tetragonal Sn3Pb3Ca2 (P-4m2, No. 115)
functional: PBEsol
cell volume V (8 atoms): 218.8 Å³

Nb3Ni4Sb4 (P-43m)
functional: PBE
cell volume V (Z = 1): 212.7 Å³

hexagonal MnCoYF7 (P6_3mc, No. 186)
functional: r2SCAN+U
cell volume V: 316.2 Å³
number of formula units Z: 2

LaScO3 (P63/mmc)
functional: HSE06
cell volume V (10 atoms): 149.9 Å³
volume per atom: 14.99 Å³